At the r2SCAN+rVV10 level, NaDySe2 in R-3m shows an isochoric molar heat capacity at 50 K of 36.8 J/(mol K), an isochoric molar heat capacity at 100 K of 73.6 J/(mol K), an isochoric molar heat capacity at 200 K of 92.0 J/(mol K), an isochoric molar heat capacity at 298 K of 96.0 J/(mol K), an isochoric molar heat capacity at 600 K of 98.8 J/(mol K) and an isochoric molar heat capacity at 1000 K of 99.6 J/(mol K).
At the r2SCAN+U level, MnO₆PdTe in P3̄1c shows an isochoric molar heat capacity at 50 K of 19.8 J/(mol K), an isochoric molar heat capacity at 100 K of 59.4 J/(mol K), an isochoric molar heat capacity at 200 K of 125.1 J/(mol K), an isochoric molar heat capacity at 298 K of 164.7 J/(mol K), an isochoric molar heat capacity at 600 K of 206.1 J/(mol K) and an isochoric molar heat capacity at 1000 K of 217.8 J/(mol K).
At the DFT-r2SCAN level, Ba₂O₆PtZr in Fm3̄m shows an isochoric molar heat capacity at 50 K of 38 J/(mol K), an isochoric molar heat capacity at 100 K of 98 J/(mol K), an isochoric molar heat capacity at 200 K of 169 J/(mol K), an isochoric molar heat capacity at 298 K of 202 J/(mol K), an isochoric molar heat capacity at 600 K of 235 J/(mol K) and an isochoric molar heat capacity at 1000 K of 244 J/(mol K).
At the r2SCAN+rVV10 level, C₂H₇NS in Cc shows an isochoric molar heat capacity at 50 K of 26 J/(mol K), an isochoric molar heat capacity at 100 K of 46 J/(mol K), an isochoric molar heat capacity at 200 K of 69 J/(mol K), an isochoric molar heat capacity at 298 K of 90 J/(mol K), an isochoric molar heat capacity at 600 K of 151 J/(mol K) and an isochoric molar heat capacity at 1000 K of 200 J/(mol K).
According to DFT-r2SCAN, CuAuF6 in R-3 has an isochoric molar heat capacity at 50 K of 33.6 J/(mol K), an isochoric molar heat capacity at 100 K of 86.4 J/(mol K), an isochoric molar heat capacity at 200 K of 147.2 J/(mol K), an isochoric molar heat capacity at 298 K of 171.2 J/(mol K), an isochoric molar heat capacity at 600 K of 192.0 J/(mol K) and an isochoric molar heat capacity at 1000 K of 196.8 J/(mol K).
According to DFT-r2SCAN, rock-salt YAs in Fm-3m has an isochoric molar heat capacity at 50 K of 14.0 J/(mol K), an isochoric molar heat capacity at 100 K of 33.8 J/(mol K), an isochoric molar heat capacity at 200 K of 45.0 J/(mol K), an isochoric molar heat capacity at 298 K of 47.6 J/(mol K), an isochoric molar heat capacity at 600 K of 49.2 J/(mol K) and an isochoric molar heat capacity at 1000 K of 49.6 J/(mol K).
At the DFT-r2SCAN level, Zn3GaAlSe6 in R3 shows an isochoric molar heat capacity at 50 K of 89 J/(mol K), an isochoric molar heat capacity at 100 K of 174 J/(mol K), an isochoric molar heat capacity at 200 K of 239 J/(mol K), an isochoric molar heat capacity at 298 K of 256 J/(mol K), an isochoric molar heat capacity at 600 K of 270 J/(mol K) and an isochoric molar heat capacity at 1000 K of 273 J/(mol K).
According to DFT-r2SCAN, CdO₄PRb in P2₁/m has an isochoric molar heat capacity at 50 K of 40.6 J/(mol K), an isochoric molar heat capacity at 100 K of 74.2 J/(mol K), an isochoric molar heat capacity at 200 K of 107.8 J/(mol K), an isochoric molar heat capacity at 298 K of 128.1 J/(mol K), an isochoric molar heat capacity at 600 K of 156.8 J/(mol K) and an isochoric molar heat capacity at 1000 K of 167.3 J/(mol K).
At the r2SCAN+rVV10 level, AsCuGa₂Te₂ in I4̄m2 shows an isochoric molar heat capacity at 50 K of 52.8 J/(mol K), an isochoric molar heat capacity at 100 K of 101.4 J/(mol K), an isochoric molar heat capacity at 200 K of 133.8 J/(mol K), an isochoric molar heat capacity at 298 K of 142.2 J/(mol K), an isochoric molar heat capacity at 600 K of 147.6 J/(mol K) and an isochoric molar heat capacity at 1000 K of 148.8 J/(mol K).
According to r2SCAN+rVV10, AgAlCdTe₃ in Cm has an isochoric molar heat capacity at 50 K of 71.4 J/(mol K), an isochoric molar heat capacity at 100 K of 111.0 J/(mol K), an isochoric molar heat capacity at 200 K of 136.2 J/(mol K), an isochoric molar heat capacity at 298 K of 142.8 J/(mol K), an isochoric molar heat capacity at 600 K of 148.2 J/(mol K) and an isochoric molar heat capacity at 1000 K of 148.8 J/(mol K).
According to DFT-r2SCAN, cuspidine-type Ga₂Gd₄O₉ has an isochoric molar heat capacity at 50 K of 58 J/(mol K), an isochoric molar heat capacity at 100 K of 142 J/(mol K), an isochoric molar heat capacity at 200 K of 248 J/(mol K), an isochoric molar heat capacity at 298 K of 300 J/(mol K), an isochoric molar heat capacity at 600 K of 351 J/(mol K) and an isochoric molar heat capacity at 1000 K of 366 J/(mol K).
At the r2SCAN+rVV10 level, BiPo₂Tl in R3̄m shows an isochoric molar heat capacity at 50 K of 78.0 J/(mol K), an isochoric molar heat capacity at 100 K of 93.6 J/(mol K), an isochoric molar heat capacity at 200 K of 98.0 J/(mol K), an isochoric molar heat capacity at 298 K of 99.2 J/(mol K), an isochoric molar heat capacity at 600 K of 99.6 J/(mol K) and an isochoric molar heat capacity at 1000 K of 99.6 J/(mol K).
According to DFT-r2SCAN, BaHfO₉Si₃ in P6̄c2 has an isochoric molar heat capacity at 50 K of 42 J/(mol K), an isochoric molar heat capacity at 100 K of 99 J/(mol K), an isochoric molar heat capacity at 200 K of 181 J/(mol K), an isochoric molar heat capacity at 298 K of 231 J/(mol K), an isochoric molar heat capacity at 600 K of 304 J/(mol K) and an isochoric molar heat capacity at 1000 K of 330 J/(mol K).
At the DFT-r2SCAN level, O3-NaO₂Sc shows an isochoric molar heat capacity at 50 K of 5.6 J/(mol K), an isochoric molar heat capacity at 100 K of 27.6 J/(mol K), an isochoric molar heat capacity at 200 K of 63.2 J/(mol K), an isochoric molar heat capacity at 298 K of 79.6 J/(mol K), an isochoric molar heat capacity at 600 K of 94.0 J/(mol K) and an isochoric molar heat capacity at 1000 K of 97.6 J/(mol K).
At the DFT-r2SCAN level, BaY₂O₄ (barium yttrium oxide) in Cmcm shows an isochoric molar heat capacity at 50 K of 26.6 J/(mol K), an isochoric molar heat capacity at 100 K of 70.0 J/(mol K), an isochoric molar heat capacity at 200 K of 125.3 J/(mol K), an isochoric molar heat capacity at 298 K of 148.4 J/(mol K), an isochoric molar heat capacity at 600 K of 167.3 J/(mol K) and an isochoric molar heat capacity at 1000 K of 171.5 J/(mol K).
According to DFT-r2SCAN, Cs3NpO4(OH)2·3H2O in C2/c has an isochoric molar heat capacity at 50 K of 111 J/(mol K), an isochoric molar heat capacity at 100 K of 189 J/(mol K), an isochoric molar heat capacity at 200 K of 275 J/(mol K), an isochoric molar heat capacity at 298 K of 326 J/(mol K), an isochoric molar heat capacity at 600 K of 403 J/(mol K) and an isochoric molar heat capacity at 1000 K of 445 J/(mol K).
At the DFT-r2SCAN level, MnN₃Sr₂ in P1̄ shows an isochoric molar heat capacity at 50 K of 25.2 J/(mol K), an isochoric molar heat capacity at 100 K of 60.6 J/(mol K), an isochoric molar heat capacity at 200 K of 99.0 J/(mol K), an isochoric molar heat capacity at 298 K of 118.2 J/(mol K), an isochoric molar heat capacity at 600 K of 139.2 J/(mol K) and an isochoric molar heat capacity at 1000 K of 145.8 J/(mol K).
According to r2SCAN+rVV10, Bi2Hg3S2Cl8 in C2/m has an isochoric molar heat capacity at 50 K of 164 J/(mol K), an isochoric molar heat capacity at 100 K of 264 J/(mol K), an isochoric molar heat capacity at 200 K of 334 J/(mol K), an isochoric molar heat capacity at 298 K of 356 J/(mol K), an isochoric molar heat capacity at 600 K of 369 J/(mol K) and an isochoric molar heat capacity at 1000 K of 372 J/(mol K).
According to DFT-r2SCAN, Mg₂P₂Zn in P3m1 has an isochoric molar heat capacity at 50 K of 24.5 J/(mol K), an isochoric molar heat capacity at 100 K of 63.5 J/(mol K), an isochoric molar heat capacity at 200 K of 100.5 J/(mol K), an isochoric molar heat capacity at 298 K of 112.5 J/(mol K), an isochoric molar heat capacity at 600 K of 121.5 J/(mol K) and an isochoric molar heat capacity at 1000 K of 123.5 J/(mol K).
At the DFT-r2SCAN level, IrMgO₆Y₂ in P2₁/c shows an isochoric molar heat capacity at 50 K of 26 J/(mol K), an isochoric molar heat capacity at 100 K of 75 J/(mol K), an isochoric molar heat capacity at 200 K of 152 J/(mol K), an isochoric molar heat capacity at 298 K of 193 J/(mol K), an isochoric molar heat capacity at 600 K of 232 J/(mol K) and an isochoric molar heat capacity at 1000 K of 243 J/(mol K).
At the r2SCAN+U level, natalyite (NaO₆Si₂V) shows an isochoric molar heat capacity at 50 K of 14 J/(mol K), an isochoric molar heat capacity at 100 K of 55 J/(mol K), an isochoric molar heat capacity at 200 K of 124 J/(mol K), an isochoric molar heat capacity at 298 K of 165 J/(mol K), an isochoric molar heat capacity at 600 K of 218 J/(mol K) and an isochoric molar heat capacity at 1000 K of 237 J/(mol K).
According to DFT-r2SCAN, B₂FeMn in Amm2 has an isochoric molar heat capacity at 50 K of 3.2 J/(mol K), an isochoric molar heat capacity at 100 K of 20.4 J/(mol K), an isochoric molar heat capacity at 200 K of 52.0 J/(mol K), an isochoric molar heat capacity at 298 K of 70.4 J/(mol K), an isochoric molar heat capacity at 600 K of 90.4 J/(mol K) and an isochoric molar heat capacity at 1000 K of 96.0 J/(mol K).
At the DFT-r2SCAN level, GaMg₂O₆Sb in R3 shows an isochoric molar heat capacity at 50 K of 13 J/(mol K), an isochoric molar heat capacity at 100 K of 54 J/(mol K), an isochoric molar heat capacity at 200 K of 136 J/(mol K), an isochoric molar heat capacity at 298 K of 182 J/(mol K), an isochoric molar heat capacity at 600 K of 229 J/(mol K) and an isochoric molar heat capacity at 1000 K of 242 J/(mol K).
According to r2SCAN+U, AuF₆Fe in R3̄ has an isochoric molar heat capacity at 50 K of 36.8 J/(mol K), an isochoric molar heat capacity at 100 K of 87.2 J/(mol K), an isochoric molar heat capacity at 200 K of 145.6 J/(mol K), an isochoric molar heat capacity at 298 K of 170.4 J/(mol K), an isochoric molar heat capacity at 600 K of 191.2 J/(mol K) and an isochoric molar heat capacity at 1000 K of 196.8 J/(mol K).